When tetragonal Cu2TlTeSe (space group #107) is calculated with r2SCAN meta-GGA, the energy above hull (E_hull) is 0.0 meV per atom, the energy of cohesion is 3.20 eV per atom, the density of states at the Fermi energy is 0.27 per eV per atom, the bare electronic specific heat coefficient γ is 3.20 mJ/(mol K²), the crystallographic density D_x is 7.72 g/cm^3 and the formation energy E_f calculated with spin–orbit coupling (SOC) is -0.241 eV per atom.
When Ag6Ga8Sn (space group R-3) is calculated with r2SCAN meta-GGA, the energy above hull (E_hull) is 88 meV per atom, the energy of cohesion is 2.80 eV per atom, the density of states at the Fermi energy is 0.36 per eV per atom, the bare electronic specific heat coefficient γ is 12.9 mJ/(mol K²), the crystallographic density D_x is 7.98 g/cm^3 and the formation energy E_f calculated with spin–orbit coupling (SOC) is 0.081 eV per atom.
We ran r2SCAN meta-GGA on Fe3B2 (space group Immm) and found that its energy above hull (E_hull) is 85 meV per atom, its energy of cohesion is 5.44 eV per atom, its density of states at the Fermi energy is 0.48 per eV per atom, its bare electronic specific heat coefficient γ is 5.65 mJ/(mol K²) and its crystallographic density D_x is 7.01 g/cm^3.
We ran r2SCAN+rVV10 on orthorhombic NpCeSe2S (space group #63) and found that its energy above hull (E_hull) is 14 meV per atom, its energy of cohesion is 5.66 eV per atom, its density of states at the Fermi energy is 0.05 per eV per atom, its bare electronic specific heat coefficient γ is 0.65 mJ/(mol K²), its crystallographic density D_x is 7.02 g/cm^3 and its formation energy E_f calculated with spin–orbit coupling (SOC) is -2.078 eV per atom.